Calculated properties

With DFT (r2SCAN), we obtain for W2Co3Si (P63/mmc) a root mean square Fermi velocity of 2.13 10⁵ m/s, a plasma frequency ω_p along a of 2.66 eV, a b-axis plasma frequency of 2.66 eV and a plasma frequency along the c axis of 3.32 eV.
With DFT (r2SCAN), we obtain for InHf4N3 (P63/mmc) a root mean square Fermi velocity of 4.33 10⁵ m/s, a plasma frequency ω_p along a of 2.87 eV, a b-axis plasma frequency of 2.87 eV and a plasma frequency along the c axis of 2.74 eV.